First-principles data

Within DFT (r2SCAN), CdHg2Zn2S5 in Imm2 (-1.5% biaxial strain in the (010) plane) is found to have a maximum first-shell Hg–neighbour separation r_max of 2.558 Å and a strain perpendicular to the (010) plane of 1.326 %.